{"compound": "Mg₅Ag₅Ga₂", "space_group": "C2/m", "method": "DFT-r2SCAN", "unit cell volume [Å³]": 431.0, "number of atoms in the cell": 24, "volume per atom [Å³]": 17.96}
{"compound": "CsKGe2Bi2", "space_group": "P3m1", "method": "DFT (LDA)", "unit cell volume (6 atoms) [Å³]": 203.1}
{"compound": "Be₆BPO₄N₄", "space_group": "Pmn2₁", "method": "r2SCAN+rVV10", "unit cell volume [Å³]": 449.3, "number of formula units Z": 4, "volume per atom [Å³]": 7.020}
{"compound": "Ca₂BN₂H", "space_group": "Pnma", "method": "DFT-r2SCAN", "unit cell volume (Z = 4) [Å³]": 333.8}
{"compound": "Na2In2SiS6", "space_group": "I-42d", "method": "r2SCAN+rVV10", "unit cell volume [Å³]": 1132, "number of atoms in the cell": 44, "volume per atom [Å³]": 25.72}
{"compound": "SrMoAs₂", "space_group": "I4̄2d", "method": "r2SCAN+rVV10", "unit cell volume [Å³]": 425.0, "number of atoms in the cell": 16, "volume per atom [Å³]": 26.56}
{"compound": "Al₃N₂Sb", "space_group": "P3m1", "method": "PET-OMAD-S (machine-learned potential)", "unit cell volume (6 atoms) [Å³]": 89.86, "volume per atom [Å³]": 14.98}
{"compound": "In₂ScSbSe₃Te₃", "space_group": "Imm2", "method": "PET-OMat-S (machine-learned potential)", "unit cell volume (20 atoms) [Å³]": 588.8}